Q: What does r²SCAN with HSE06 band edges give for N on O's site in YScO2(O2) (Cm) (site 2a at 0.78 0 0.66, in equilibrium with the phases into which the crystal would decompose)?
A: The formation energy with Fermi level at valence band top (charge +1) is 2.34 eV, the formation energy with Fermi level at valence band top (charge 0) is 4.37 eV and the formation energy with Fermi level at valence band top (charge -1) is 6.86 eV.

Q: What does HSE give for a (110)-oriented surface of Ca₂Hf₃O₈ (C2/m) (O-terminated, with O and Ca beneath, from the bulk band edges)?
A: The surface ionization energy is 7.36 eV.